Simulation summary

Compound & Space group & Method & Remark & Net moment [μB/formula unit] \\
\hline
orthorhombic NbZrAs & Pnma & DFT-r2SCAN & - & 0.00 \\
trigonal copper indium phosphorus selenide (CuInP2Se6) & P31c & r2SCAN+rVV10 & - & 0.00 \\
orthorhombic PtCuLa4Ba2O10 & Cmmm & DFT-r2SCAN & the magnetic order is undecided & 1.00 \\
MnNb(PO4)2 & P21/m & r2SCAN+U & - & 4.00 \\
orthorhombic MgSmBa2N3 & Pnma & DFT-r2SCAN & 4f moments left out & 0.00 \\
tetragonal Ga2TiMgLi4 & P-4m2 & DFT-PBEsol & - & 0.00 \\
hexagonal PdMgSc & P-62m & DFT-r2SCAN & - & 0.00 \\
KEuPt2As2 & P-3m1 & DFT-PBEsol & another spin order may be lower & 6.42 \\